Simulation summary

Formula  Space group  Functional  Cell volume (hexagonal axes, Z = 3) [Å³]  Volume per atom [Å³]
La2Rh3Ni  R-3m  optB86b-vdW  322.8  17.93